With GFN1-xTB (tight binding), we obtain for TiGe₃C₄ (P3m1) an elastic Debye temperature of 562.5 K.

Calculations on KBaB₅O₉ (P2₁/c) with r2SCANh yield a calculated least direct gap of 6.51 eV.

With LDA, we obtain for Ge3TiO8 (P2/m) (on the lattice of Ge3SiO8) a calculated smallest direct gap of 1.551 eV.

Calculations on Y₁₀Sb₃Te₃ (P-62m) with r2SCAN+rVV10 yield an electrons per atom (filled shells, Te 5s) of 1.6, a band centre from the Fermi level (filled shells, Te 5s) of -12.84 eV, an electrons per atom (filled shells, Te 5p) of 4.3 and a band centre from the Fermi level (filled shells, Te 5p) of -4.65 eV.

With r²SCAN, we obtain for a neutral missing Ca atom (VCa) in Ca₆Au₂Si₉ (Fmm2) a change of the net moment by a vacancy of 0.00 μB.

Calculations on Rb3Cu2CdCl9 (P-3m1) with r2SCAN+rVV10 yield a net magnetic moment of 0.00 μB per atom.

With r²SCAN, we obtain for Ag₆HfF₁₂ (R-3) a net magnetic moment of 0.11 μB per atom.

With r2SCAN+rVV10 with HSE06 band edges, we obtain for the 2D heterostructure Ca(OH)₂/GeS (remark: this method failed a lab check: barrier for holes) a hole barrier from the lower sheet into the upper of 0.759 eV.